First-principles data

Ga2Al2TeSe5 (Cm) | r²SCAN+D3(BJ) | density: 4.967 g/cm³ | mean distance to the nearest neighbour: 2.454 Å | lattice constant a: 19.75 Å | lattice constant b: 3.841 Å | lattice constant c: 6.321 Å | β of the conventional cell: 93.19 °
Hf6BSb2 (P-62m) | DFT (r2SCAN) | states at the Fermi level: 0.27 per eV per atom
1T-NbSe2 (P-3m1) | r²SCAN+D3(BJ) | lowest optical phonon at the zone centre (negative if imaginary): 153.1 cm⁻¹
epsilon-Co (P4132) | DFT (r2SCAN) | mean Bader basin volume (Co): 10.9 Å³
Y2CBr2 (R-3m), nanosheet, N = 2 layers | HSE06+D3 | cleavage energy: 0.19 J/m2
Ga2InNAs2 (Imm2) | hybrid DFT (HSE06) | calculated band gap: 0.23 eV
C19H14N2O3 (P-1) | r²SCAN+rVV10 | electron mass (at 28° from the normal to the bc plane): 7.9 m_e | electron mass (at 12° from [1−10]): 13 m_e | electron mass (at 14° from the normal to the ab plane): 18 m_e
Ga2S3 (I41md), -1% uniaxial strain along [001] | hybrid DFT (HSE06) | lattice constant a: 6.800 Å | lattice constant c: 10.60 Å | density: 3.193 g/cm³ | mean distance to the nearest neighbour: 2.247 Å | shortest distance from S to its first shell of neighbours: 2.221 Å | longest distance from S to its first shell of neighbours: 2.341 Å; vs experiment: unstrained Ga2S3 (hexagonal): density = 3.7 g/cm³
GaMo4S8 (R3m) | DFT (r2SCAN) | electron mass (in the ab plane): 12 m_e | electron mass (along c): 7.3 m_e
copper iridium sulfide (CuIrS2) (R-3m) | DFT (r2SCAN) | energy above hull: 51 meV/atom | cohesive energy: 4.61 eV/atom | density: 7.22 g/cm³ | formation energy with spin-orbit coupling: -0.382 eV/atom
calcium platinum gold phosphide (Ca2PtAuP2) (P-6m2) | SevenNet-0 (machine-learned potential) | elastic constant C44: 14.06 GPa | Poisson's ratio (Hill average): 0.400 | longitudinal speed of sound in a polycrystal: 3.682 km/s | transverse speed of sound in a polycrystal: 1.505 km/s | elastic Debye temperature: 184.3 K
Sr-Pt-Al compound Sr3Pt3Al (Cmcm) | DFT (r2SCAN) | field gradient Vzz (Al): 4.06 ×10²¹ V/m² | field gradient's asymmetry (Al): 0.36 | quadrupole coupling size (Al): 14.4 MHz | highest NQR line (Al): 4.22 MHz
C5H8LiNO4 (P212121) | r²SCAN+rVV10 | nearest neighbours (O–H): 0.98 Å | nearest neighbours (N–H): 1.02 Å | nearest neighbours (C–H): 1.09 Å | nearest neighbours (C–O): 1.25 Å | nearest neighbours (Li–O): 1.87 Å
magnesium vanadium nitride (MgVN2) (P2/c), (110) facet, N termination above Mg, from the bulk band edges | hybrid DFT (HSE06) | surface ionization energy: 4.84 eV
Co0.254Pt0.746 (Fm-3m), randomly substituted solid solution | DFT (r2SCAN) | mixing energy: -87.0 meV/atom | interaction parameter: -0.459 eV per shared site | net spin moment: 0.78 μB/atom | density: 18.44 g/cm³ | volume above Vegard's law: 2.8 %
Mg3Al11 (Immm) | DFT (r2SCAN) | width of hyperbolic range: 0.00 eV | mean interband ε2 from 800 to 2500 nm: 80
MnHBr4 (P-1) | r²SCAN+U+rVV10 shifted to the HSE06 gap | refractive index at long wavelengths: 2.28 | electronic permittivity: 5.18 | refractive index at 589 nm: 2.27 | birefringence at long wavelengths: 0.652 | birefringence at 589 nm: 0.921 | onset of direct absorption at 1 per μm: 1.58 eV
Mg-Au-Zn compound MgAu3Zn4 (Immm) | DFT (r2SCAN) | interband ε2 (3 eV): 8.7 | interband ε2 (5 eV): 3.3
MnP-type PdSi (110) surface (Pnma), 8.7 Å thick film | hybrid DFT (HSE06) (remark: doubtful: it includes the strain energy of another functional's geometry) | surface energy: 1.36 J/m2
CaFeSb2O6 (R3) | vdW-DF-C09 | energy of formation: -1.72 eV/atom
half-Heusler TiRhSb | DFT (r2SCAN) | mean phonon frequency (Ti): 228 cm-1 | mean phonon frequency (Rh): 172 cm-1 | mean phonon frequency (Sb): 156 cm-1
K-phase YSiO2N (C2/c), S on N's site, site 8f at 0.1 0.34 0.12 | r²SCAN with HSE06 band edges (remark: further charges may be stable; By its imaginary polar vibration the perfect crystal would distort at 0 K, and these numbers are for the undistorted form) | zero phonon line (hole capture at charge -1): 3.79 eV | relaxation energy (hole capture at charge -1): 2.61 eV | mean phonon energy (hole capture at charge -1): 35 meV | classical barrier to nonradiative capture (hole capture at charge -1): 0.13 eV | emission peak if radiative (hole capture at charge -1): 1.18 eV | emission width at 300 K (hole capture at charge -1): 0.93 eV
La4AsPTe2 (P2/m) | r²SCAN+rVV10 | energy of formation: -1.91 eV/atom
Mn-Ni-Pt compound Mn2Ni3Pt3 (Pmmm) | DFT (r2SCAN) | elastic constant (C44): 134 GPa | elastic constant (C55): 128 GPa | elastic constant (C66): 132 GPa